DFT results

formula	symmetry	system	functional	remark	result	expt.
As1 Ga2 Nb5	I4/mcm, #140	-	DFT-r2SCAN	-	distance between nearest gallium atoms 2.47 Å; minimum niobium–gallium bond distance d_min 2.62 Å; minimum niobium–arsenic bond distance d_min 2.76 Å	-
Fm-3m TiN(100) on I-4 BPO4(100)	-	-	r2SCAN+rVV10	-	minimum interfacial distance 2.11 Å; dipole potential step across the interface -2.69 eV	-
In1 Mg2 O6 Ru1	R3, #146	-	DFT-r2SCAN	-	volumetric mass density 5.47 g cm⁻³; decomposition energy (negative if stable) 21 meV/atom; cohesive energy Ec 4.94 eV per atom	-
K2PbGeO4	Pmn21	-	r2SCAN shifted to the HSE06 gap	-	optical absorption edge at 1 μm⁻¹ (direct transitions only) 4.42 eV; calculated onset energy in excess of the band gap Eg 0.01 eV; optical absorption edge at 10 μm⁻¹ (direct transitions only) 4.62 eV; direct-transition absorption coefficient α(589 nm) 0.00 per μm; ideal PCE at 0.5 μm absorber thickness (direct transitions only) 0.0 %	-
PrSmNBr3	C2/m	-	r2SCAN+rVV10	-	average Bader volume per Pr atom 19.8 Å3; average Bader volume per Sm atom 17.8 Å3; average Bader volume per N atom 18.2 Å3; average Bader volume per Br atom 35.7 Å3	-
CsN2	I4/mmm	-	PET-MAD-S 1.6 (machine-learned potential)	-	mean atomic volume 25.7 Å3/atom	-
orthorhombic Ru2Ge3	-	-	DFT-r2SCAN	-	energy above hull (E_hull) 0.0 meV/atom; cohesive energy Ec 5.17 eV per atom; volumetric mass density 9.19 g cm⁻³	density 9.23 g/cm³ (orthorhombic)
Ba2 Ga3 In4 Pd1	P-4m2, #115	-	DFT-r2SCAN	-	L* value 82; a* 1; CIE 1976 b* coordinate 1; CIE 1976 a,b chroma 1	-
amorphous 38.9Al2O3–47.2HfO2–13.9TiO2 (mol%)	-	-	r2SCAN+rVV10	a learned potential made the glass	ε∞ 3.73; static relative permittivity 15.2	-
Ag2HgGeSe4	I-4	-	r2SCANh	-	ΔEf -0.29 eV per atom	-
Ni1 Pt6 Sc1	P4/mmm, #123	-	DFT-r2SCAN	-	Ni-projected spin moment magnitude from a calculation with spin-orbit coupling 1.16 μ_B	-
orthopyroxene magnesium metagermanate	-	-2.25% (001) biaxial strain	DFT (LDA)	-	directional harmonic mean hole mass ⟨1/mh*⟩⁻¹ 6.261 m_0	-
Co1 Ga2 Sc2	C2/m, #12	-	DFT-r2SCAN	-	DOS at EF 0.52 per eV per atom	-
Ca2Pt4GaSi3	P-4m2	-	DFT-r2SCAN	-	EFG tensor eigenvalue Vzz for Ca 1.35 ×10²¹ V/m²; Ca quadrupolar asymmetry parameter ηQ 0.10; abs(CQ) for Ca 1.33 MHz; position of the highest-frequency peak in the calcium NQR spectrum 0.285 MHz; EFG tensor eigenvalue Vzz for Ga -3.26 ×10²¹ V/m²; Ga quadrupolar asymmetry parameter ηQ 0.00	-
Zn2SiO4 (zinc orthosilicate)	R-3, #148	(21-31) surface plane, Zn termination above Zn and 3 O	DFT-r2SCAN	-	γ_surf 1.12 J m⁻²	-
sinoite (disilicon dinitride oxide)	-	complex formed by P replacing Si and B replacing Si	DFT-HSE06	-	metastable (-/0) level relative to the valence band maximum 6.14 eV; metastable (-/0) level's depth below the conduction band minimum 0.47 eV; metastable (2-/-) level relative to the valence band maximum 4.43 eV; metastable (2-/-) level's depth below the conduction band minimum 2.18 eV	-
Co2 Si2 Zr1	I4/mmm, #139	-	DFT-r2SCAN	-	Eliashberg coupling constant λ 0.21; partial λ of the lowest three phonon branches relative to λ_tot 36 %; superconducting Tc 0.00 K; Tc (anisotropic) 0.00 K; γ (with electron-phonon mass enhancement) 5.9 mJ/(K² mol of formula units); density of states at the Fermi level for both spins 0.41 per eV per atom	-
LuVO4(100) [I4_1/amd] on a GeTe(111) [Fm-3m] substrate	-	-	r2SCAN+rVV10	-	ideal work of separation (W_sep) 0.31 J m⁻²; minimum interfacial distance 2.04 Å; dipole potential step across the interface -0.08 eV	-
Ag1 Cu1 Si1 Te4 Zn1	I-4, #82	Ag vacancy	DFT-HSE06	-	(-/0) level relative to the valence band maximum 0.04 eV; (-/0) level's depth below the conduction band minimum 0.94 eV	-
P1 S2 Sc4 Si1	F222, #22	-	BEEF-vdW	-	calculated Eg 0.00 eV	-
Fe1 Na3 O3	P2_1/c, #14	-	DFT-r2SCAN	-	bulk modulus B0 67 GPa	-
Ca1 Mo2 O4	Pmmn, #59	temp. 300 K	r2SCAN+U	-	50% quantile of the κL-weighted phonon frequency distribution for a 100 nm grain size 90 cm⁻¹; 90% quantile of the κL-weighted phonon frequency distribution for a 100 nm grain size 191 cm⁻¹	-
KB3H8	Cmcm	-	DFT-r2SCAN	-	vibrational frequency with the highest IR intensity 2523 cm⁻¹; intensity of the strongest infrared line 532 km/mol; total infrared absorption intensity 2495 km/mol; highest polar LO phonon frequency 2571 cm⁻¹	-
C22H24N4O4Zn	P-1, #2	-	r2SCAN+rVV10	-	conduction-band effective mass at 10° from the a axis 3.5 m_0; me* (11° from [01−1]) 15 m_0	-